Ni3Ge(100)/cubic LaAlO3(100) by r2SCAN+rVV10 => shortest distance across the interface 1.89 Å, interfacial dipole 2.32 eV
3R-MoS2 in R3m, N on S's site, site 3a at 0 0 0.25 by r2SCAN+rVV10 with HSE06 band edges => number of unpaired electrons (q = 0) 1, number of unpaired electrons (q = -1) 0.00
tetragonal ordered GaSb0.5As0.5 in I-42d, no. 122 by r2SCAN+rVV10 => ρ 5.51 g/cm3, formation energy ΔE_cp relative to the most competing phases 17 meV atom⁻¹, cohesive energy per atom 3.29 eV/atom
orthorhombic Na2LiUSe4 in Fmmm, no. 69 by HSE06 => theoretical E_gap 1.7 eV
tetragonal MgGa2Te4 in P-42m, no. 111 by HSE06 => theoretical E_g (direct) 1.48 eV
tetragonal CoFeN2 in P-4m2, no. 115 by r²SCAN => atomic volume 10 A^3/atom
trigonal InSn2Te in P-3m1, no. 164 by r2SCAN+rVV10 => atomic volume 36 A^3/atom
CuNiSnO4 in Imma by r2SCAN+U => average spin moment per Cu atom including induced moments 1 Bohr magnetons, average spin moment per Ni atom including induced moments 2 Bohr magnetons
melt-quenched amorphous Al–Hf–Si–O–N (30.2 at.% Al, 7.8 at.% Hf, 5.2 at.% Si, 28.4 at.% O and 28.4 at.% N) by r2SCAN+rVV10 (remark: a learned potential made the glass; this method failed its lab check; its conductivities tend to be low) => Allen-Feldman thermal conductivity at 300 K 1.11 W/(m·K), coefficient of thermal diffusivity at 300 K 0.464 mm²/s
Mg3CdS3Se in Cm by r2SCAN+D3(BJ) => mean electronic dielectric constant ε_∞ 4.263, isotropically averaged refractive index n(λ → ∞) 2.065
monoclinic Ca2MgMnSe4 in P2/m, no. 10, at 600 K by r²SCAN => third-order force as a percentage of the second-order force for classical thermal displacements 28, percent 4-phonon contribution to τ⁻¹ of heat-carrying phonons 25, 100 × κ_C/(κ_P + κ_C) 21
HoS(100) deposited on BaH2(100) by r2SCAN+rVV10 with HSE06 band edges (remark: this method failed a lab check: a barrier's change between two metals on one substrate; 4f levels left out) => Schottky barrier height for holes 3.23 eV
La2Rh4P3 in I-4m2 by r²SCAN => mean Bader charge on lanthanum atoms 1.62 e, mean Bader charge on rhodium atoms -0.40 e, mean Bader charge on phosphorus atoms -0.55 e
monoclinic Fe2Pt2PdNi2 in C2/m, no. 12 by r²SCAN (remark: doubtful: it includes the strain energy of another functional's geometry) => heat of formation -0.2 eV/atom
orthorhombic KTaP2O6(P2O7) in P212121, no. 19, potassium self-interstitial (K(i)) by r2SCAN with HSE06 band edges (remark: further charges may be stable) => emission FWHM at 300 K for hole capture in charge state 0 0.80 eV
KGeON in Pca21 by HSE06 => theoretical E_gap 4.5 eV